Calculated properties

r2SCAN predicts that BaCaSn (space group Pnma) has a Vzz at the Ba nucleus of 6.56 ×10²¹ V/m², an EFG asymmetry parameter η at the Ba site of 0.36, a magnitude of the Ba quadrupole coupling constant of 37.4 MHz, a highest zero-field quadrupole resonance frequency of the Ba nuclei of 19.1 MHz, a Vzz at the Ca nucleus of -0.37 ×10²¹ V/m² and an EFG asymmetry parameter η at the Ca site of 0.77.

PBEsol predicts that tetragonal Mn2CoPtNi2 (space group P4mm, tetragonal) has an elastic tensor component C11 of 205.0 GPa, an elastic tensor component C12 of 183.2 GPa, an elastic tensor component C13 of 149.9 GPa, an elastic tensor component C33 of 197.2 GPa, an elastic tensor component C44 of 118.5 GPa and a Voigt-Reuss-Hill Poisson ratio ν_VRH of 0.353.

HSE06 predicts that KNa2PS4 (space group I-42m) has a calculated band gap Eg of 3.70 eV.

PBEsol gives cubic CeSn3 (space group Pm-3m, cubic) a bulk modulus B0 of 69 GPa. Measurements on it find a bulk modulus of 54 GPa.